Simulation summary

Ni$_{3}$As [I$\bar{4}$]
functional: r2SCAN, with independent particles
k (film, λ = 193 nm): 1.77
film RI at 193 nm: 1.91

SrMg$_{2}$N$_{2}$ [P$\bar{3}$m1]
functional: r2SCAN with the gap of HSE06, with independent particles
k (film, λ = 193 nm): 1.26
film RI at 193 nm: 2.31